Calculated properties

r2SCAN+U gives an AgNiF5(100) slab (space group No. 15) (F-terminated, with F and AgNiF beneath) a direction-averaged surface stress (tensile positive) of 0.5 N/m.

r²SCAN predicts that TiSe (space group P-6m2) (on the lattice of TiS) (remark: without LO-TO splitting) has a highest phonon wavenumber at q = 0 (without LO–TO splitting) of 352 cm^-1.

r2SCAN+rVV10 gives MnAlSi (space group No. 123) a ρ of 5.14 g/cm3, a formation energy with respect to competing phases of 99 meV atom⁻¹ and an atomization energy per atom of 4.25 eV/atom.

r²SCAN predicts that Cr2ZrS4 (space group No. 12) has a phonon free energy Fph(50 K) of 41 meV atom⁻¹, a phonon free energy Fph(100 K) of 39 meV atom⁻¹, a phonon free energy Fph(200 K) of 26 meV atom⁻¹, a phonon free energy Fph(298 K) of 3 meV atom⁻¹, a phonon free energy Fph(600 K) of -108 meV atom⁻¹ and a phonon free energy Fph(1000 K) of -314 meV atom⁻¹.

r²SCAN predicts that Y3MgC4 (space group Immm) has a mean Bader atomic volume of yttrium of 15.1 Å3, a mean Bader atomic volume of magnesium of 5.9 Å3 and a mean Bader atomic volume of carbon of 15.8 Å3.

r²SCAN predicts that SrPd2In3 (space group No. 63) has a bulk resistivity times mean free path along the axis where the product is largest of 23.4 ×10⁻¹⁶ Ω m².

r²SCAN gives Pb4Hf2Sb2O13 (space group No. 44) a formation energy from the elements of -2.2 eV/atom.

r²SCAN predicts that Sc2Mg3Fe2 (space group No. 65) has a Néel point of 1020 K, a magnetic ordering temperature in the mean-field approximation of 1690 K, a θCW of 1620 K and a spin-wave bandwidth of 927 meV.

r2SCAN+U predicts that MnAs2O4 (space group No. 135) has an E_above_hull of 18 meV atom⁻¹ and a ρ of 4.20 g/cm3.

r²SCAN predicts that Mo as a dilute alloying solute in NbAs (space group No. 109) (remark: it replaces Nb) has a solution energy E_sol at solute saturation of 0.19 eV and a volume difference relative to the pure host of -3.0 Å³ per solute atom.

PET-MAD-S 1.6+D3(BJ) (machine-learned potential) predicts that ordered Ge1.5Si1.5N4 (space group No. 5) has a formation energy from the elements of -0.7 eV/atom.

r2SCAN+U gives BaFe2F7 (space group No. 2) a band gap pressure coefficient of -34.4 meV/GPa, a calculated slope of Eg versus the natural logarithm of volume of 2.07 eV, a calculated aV (lowest direct gap) of 2.41 eV, a log-log slope of magnetic moment versus volume of 0.02 and a bulk modulus B of 60.2 GPa.

r²SCAN gives B2 AuZn (space group No. 221) an average vibrational frequency of the gold atoms of 65 cm^-1 and an average vibrational frequency of the zinc atoms of 130 cm^-1.

r2SCAN+rVV10 gives a Ni3Sn4 (001) (C2/m)/Cu2HgSiTe4 (001) (I-42m) junction a minimum distance across the interface d_min of 2.52 Å and an interfacial dipole of 0.153 eV.

r²SCAN predicts that Fe7Ni5 (space group No. 65) has a cell volume per atom of 11 Å^3/atom.

r²SCAN gives Y6Fe2Ga (space group No. 71) a shortest Fe–Fe distance of 2.19 Å, a dNN(Y–Fe) of 2.85 Å and a dNN(Y–Ga) of 3.05 Å.

r²SCAN gives HfIn2Al (space group No. 119) a lattice parameter a of 4.152 Å, a unit-cell parameter c of 9.469 Å, a ρ of 8.852 g/cm3 and an average distance from each atom to its closest neighbor of 2.936 Å.

r²SCAN predicts that a neutral O vacancy in Sc2SnO2 (space group I4/mmm) (O-rich) has an E_form of 5.3 eV.

HSE06 gives CaPbSO6 (space group No. 149) a calculated band gap of 3.4 eV.

PBEsol predicts that Hf4CoBi2 (space group No. 140) has a lowest zone-center optical phonon frequency (negative if imaginary) of 68.00 cm^-1.

Experiment gives unstrained S (orthorhombic, Fddd) a band gap of 2.6 eV. GW (G0W0 from PBEsol) predicts that rhombohedral S (under biaxial strain of -2.25% in the (11-20) plane, other dimensions fixed) has a calculated band gap of 3.6 eV.

r2SCAN+rVV10 shifted to the HSE06 gap gives Ca3SbP (space group No. 63) a calculated absorption onset energy minus bandgap of 0.31 eV, an optical absorption edge at 10 μm⁻¹ (direct transitions only) of 2.38 eV, an α_dir(589 nm) of 7.5 per μm and an ideal PCE at 0.5 μm absorber thickness (direct transitions only) of 24.9 %.

HSE06 with spin–orbit coupling predicts that the Al0.5Ga0.5As/AlAs0.75P0.25 heterojunction (substrate: GaAs(001)) has a ΔEc (AlAs0.75P0.25 relative to Al0.5Ga0.5As) of -0.395 eV, a ΔEv (Al0.5Ga0.5As relative to AlAs0.75P0.25) of 0.379 eV, a calculated bandgap of Al0.5Ga0.5As of 1.96 eV and a calculated bandgap of AlAs0.75P0.25 of 1.94 eV.

r2SCAN and r2SCAN+rVV10 gives CaY2Te2Se2 (space group P2/m) an optical dielectric constant of 6.60, an ε_ion of 7.21, an index of refraction of 2.57, a birefringence δ of 0.214, a sub-gap reflectivity R of 0.193 and an electronic polarizability of 34.0 Å³ per formula unit.